{"formula": "rhombohedral KBiO3", "sg": "No. 167", "xc": "DFT-PBE", "unit-cell volume (hexagonal axes) [Å³]": 461.4, "number of atoms in the cell": 30, "volume per atom [Å³]": 15.38}
{"formula": "monoclinic Co5Ni7", "sg": "No. 12", "xc": "PET-OMat-S (machine-learned potential)", "volume of the conventional unit cell [Å³]": 258.5, "number of atoms in the cell": 24}
{"formula": "tetragonal HfPtIn5", "sg": "No. 123", "xc": "HISS", "cell volume V (7 atoms) [Å³]": 153.0}
{"formula": "Mn5Sn", "sg": "P-62m", "xc": "DFT-r2SCAN", "conventional cell volume (Z = 1) [Å³]": 95.22}